Calculated properties

* hexagonal lanthanum nickel silicide (LaNiSi) (P-6m2): r2SCAN volume of the conventional unit cell (Z = 1) 61.77 Å³
* tetragonal cesium selenide (Cs2Se) (P42/mnm): r²SCAN+rVV10 cell volume V (6 atoms) 353.3 Å³, volume per atom 58.89 Å³